First-principles data

compound	space group	theory	result
NaPb2PuO6	R3	DFT-r2SCAN	Pu-site μ_spin magnitude (incl. SOC) 1.08 μB; total spin magnetization with SOC 0.96 μB per formula unit
Cs2TiSe3	C2/m, No. 12	r2SCAN+rVV10	theoretical minimum direct energy gap 1.41 eV
KLi2Pu2O7	C2/m, No. 12	r2SCAN shifted to the HSE06 gap	theoretical absorption onset relative to the band gap 0.35 eV; direct absorption onset at α = 10 μm⁻¹ 2.29 eV; direct optical absorption coefficient α at λ = 589 nm 0.00 per μm; η_max of an ideal 0.5 μm thick solar cell (direct transitions only) 14.0 %
Sc2CBr2	P-3m1, No. 164	r2SCAN+rVV10	avg. Bader vol. (Sc) 9.9 Å³; avg. Bader vol. (C) 18.9 Å³; avg. Bader vol. (Br) 30.4 Å³